Computed values

| Crystal | Space group | System | Functional | Remark | Result |
|---|---|---|---|---|---|
| NiSe$_{6}$Ta$_{2}$ | C2/m, monoclinic | - | r2SCAN+rVV10 | - | plasma frequency 1.90 eV; rms Fermi velocity 4.04 ×10⁵ m/s; resistivity times mean free path 60.6 ×10⁻¹⁶ Ω m²; lowest plasma frequency 0.33 eV; highest plasma frequency 3.13 eV; resistivity times mean free path along best axis 23.3 ×10⁻¹⁶ Ω m² |
| Ge$_{3}$SnTe$_{4}$ | Pmn2$_{1}$, orthorhombic | hole carriers | r2SCAN+SOC | The undoped crystal's own electrons and holes change the coefficient by 10 μV/K or more up to 10¹⁸ per cm³ at 600 K and up to 10¹⁹ at 900 K, and the second set's often at heavier doping and lower temperature too. Those values hang on the gap, and on giving electrons and holes the same relaxation time. r2SCAN usually makes a gap too narrow. HSE06 gives these bands a gap of 0.64 eV | Seebeck coefficient at 900 K (doping 1e+18 per cm³) 155 μV/K; Seebeck coefficient at 900 K (doping 1e+19 per cm³) 307 μV/K; Seebeck coefficient at 900 K (doping 1e+20 per cm³) 264 μV/K; Seebeck coefficient at 900 K (doping 1e+21 per cm³) 106 μV/K |
| Ruddlesden-Popper Ca$_{3}$O$_{7}$Ti$_{2}$ | - | - | DFT-r2SCAN | - | strongest infrared line 126 cm-1; strongest infrared line's intensity 2976 km/mol; total infrared intensity 18940 km/mol; highest polar longitudinal frequency 792 cm-1 |
| In$_{2}$S$_{4}$Te | C2/m, monoclinic | -2.25% biaxial strain in the (001) plane | rVV10 | - | lowest optical phonon at the zone centre (negative if imaginary) 15.77 cm⁻¹ |
| O$_{2}$SSr$_{2}$TeZn$_{2}$ | P3m1, trigonal | - | DFT-r2SCAN | - | largest shear thickness coupling k2 4.9 %; largest clamped film e31f 0.47 C/m²; largest harvesting figure 2.3 GPa |
| BaCr$_{2}$La$_{2}$O$_{7}$ | I4/mmm, tetragonal | - | r2SCAN+U | - | bulk modulus 165 GPa |
| Cs$_{2}$O$_{13}$P$_{3}$Sb$_{3}$ | P$\bar{1}$, triclinic | at 300 K | DFT-r2SCAN | - | lattice thermal conductivity within one 100 nm grain (a) 0.50 W/(m K); lattice thermal conductivity within one 100 nm grain (b) 0.64 W/(m K); lattice thermal conductivity within one 100 nm grain (c) 0.47 W/(m K) |
| AgCo$_{3}$Cu$_{3}$ | I4mm, tetragonal | - | PBEsol+DMFT | - | largest lasting moment of a d shell in the paramagnet 0.956 μB; largest instantaneous moment of a d shell 1.650 μB; mass enhancement of the quasiparticles 2.597 |